{"compound": "Sr3Ga2S6", "space_group": "C2/c, No. 15", "method": "HSE", "calculated minimum direct energy gap [eV]": 3.99, "calculated E_gap with SO coupling [eV]": 3.99}
{"compound": "Tl3CmCl6", "space_group": "P21/c, No. 14", "method": "r2SCAN+rVV10", "energy above the ground-state hull [meV/atom]": 49, "E_coh per atom [eV per atom]": 3.67, "mass density [g/cm3]": 5.72, "total magnetic moment [μB per formula unit]": 7, "ΔH_f (incl. SOC) [eV per atom]": -1.699}
{"compound": "BaSrMgP2", "space_group": "Cmc21", "method": "r2SCAN+rVV10", "electron density-of-states effective mass [m_e]": 0.49, "CB effective density of states at 300 K [cm^-3]": 8.7e+18, "energy separation to the next conduction band [eV]": 0.93, "effective mass of a hole (m*_h) [m_e]": 0.80, "hole DOS effective mass [m_e]": 1.1, "300 K effective density of valence-band states N_V [cm^-3]": 2.9e+19}
{"compound": "TiCoIrAl", "space_group": "P4222, No. 93", "method": "MACE-MPA-0 (machine-learned potential)", "Voigt–Reuss–Hill shear modulus [GPa]": 66.00, "modulus of elasticity (Hill average) [GPa]": 178.4, "C11 [GPa]": 238.5, "C12 [GPa]": 181.4, "C13 [GPa]": 178.2, "C33 [GPa]": 252.2}
{"compound": "Nb2Pd2Pt", "space_group": "Immm, No. 71", "method": "r²SCAN", "volume per atom [Å³/atom]": 15.8}
{"compound": "HgBe4Te5", "space_group": "I-4m2, No. 119", "method": "r2SCAN+rVV10", "mass density [g/cm3]": 5.87, "formation energy ΔE_cp relative to the most competing phases [meV/atom]": 33, "E_coh per atom [eV per atom]": 3.23}
{"compound": "Sr2TbAlSe5", "space_group": "Cmc21, No. 36", "system": "La substitutional on Sr (LaSr), site 4a at 0 0.12 0", "method": "r2SCAN+rVV10 with HSE06 band edges", "remark": "further charges may be stable; 4f levels left out", "transition level ε(1+/0) measured from the VBM [eV]": 2.42, "transition level ε(1+/0) measured down from the CBM [eV]": 0.04}
{"compound": "aluminum tantalate (001) on top of barium germanate (001)", "method": "r2SCAN+rVV10", "separation work [J/m2]": 1.30, "shortest interatomic distance across the interface [Å]": 2.14, "interface dipole barrier [eV]": 3.13}
{"compound": "B20 MnSi", "space_group": "P213, No. 198", "system": "+2.25% biaxial strain in the (001) plane", "method": "r²SCAN", "mass density [g/cm3]": 5.643, "average nearest-neighbor distance [Å]": 2.341, "shortest Si–X distance (X in the first shell) [Å]": 2.341, "maximum distance from Si to its first-shell neighbors [Å]": 2.877, "strain along the (001) plane normal [%]": -1.191, "measured": "unstrained MnSi (FeSi type, P213): density 5.815 g/cm³"}
{"compound": "mu-Ta7Co6", "system": "at 6 GPa", "method": "GGA-PBEsol", "N(E) within ~0.4 eV of E_F [states/eV per atom]": 1.000}
{"compound": "Ca2MgPd4Sn3", "space_group": "P-4m2, No. 115", "method": "r²SCAN", "CIELAB lightness L*": 83, "redness (a*)": 2, "b*": 17, "CIELAB chroma C*": 17}
{"compound": "Zr2Ru3Si4", "space_group": "C2/c, No. 15", "method": "r²SCAN", "magnetic moment [μB/atom]": 0.00}